According to r2SCAN+rVV10, La₄SnTe₂S [Imma, No. 74] has an average volume per atom of 32.2 Å³/atom.

At the vdW-DF-C09 level, Tl₂HfCl₄IBr [Cm, No. 8] shows an average volume per atom of 29.1 Å³/atom.